Calculated properties

Q: What does rev-vdW-DF2 give for orthorhombic Sr2TlN [Cmcm]?
A: The magnetic moment is 0.00 μB per formula unit.